Task: estimate the r²SCAN+D3 result for orthorhombic LaInO3.
Answer: E_f -2.84 eV/atom

Q: What does WC give for Hf2Pd2Ni2ZnGa [P-4m2] (1 + 1 superlattice) (remark: doubtful: it includes the strain energy of another functional's geometry)?
A: The E_f is -0.58 eV/atom.

Q: What does DFT-r2SCAN give for orthorhombic TiV2Mo [Immm, #71]?
A: The E_f is -0.04 eV/atom.

Task: estimate the r²SCAN+rVV10 result for monoclinic TlOsHCl6 [Cm, #8].
Answer: E_f -0.78 eV/atom

Task: estimate the DFT-HSE06 result for monoclinic Pt8SbP2 [C2/m, #12].
Answer: E_f -0.41 eV/atom

Task: estimate the DFT-HSE06 result for rhombohedral CdAl4N4Te [R3m, #160].
Answer: E_f -1.02 eV/atom

Q: What does optB86b-vdW give for Cs2KMnF6 [Fm-3m]?
A: The E_f is -2.88 eV/atom.

Q: What does DFT-PBEsol give for KNbF6 [Fm-3m]?
A: The E_f is -3.19 eV/atom.